{"compound": "ε-Al₈Fe₅", "system": "Au_Fe center (12-fold site), 1 out of 10", "method": "r²SCAN", "ΔE_sub [eV]": 0.81}
{"compound": "RuW₂Se₄", "space_group": "P1̄", "system": "Br_Se center (site 3 of 4), 1 out of 16", "method": "HSE06", "ΔE_sub [eV]": 1.00}
{"compound": "ordered Hf₀.₅Zr₀.₅S₀.₂₅Se₁.₇₅", "space_group": "P3m1", "system": "As_Se center (site 2 of 7), 1 out of 28", "method": "rVV10", "ΔE_sub [eV]": 1.97}
{"compound": "ordered Hf₀.₅Ti₀.₅As₀.₅P₀.₅", "space_group": "P6₃mc", "system": "Te_P center, 1 out of 8", "method": "HSE06", "ΔE_sub [eV]": 2.36}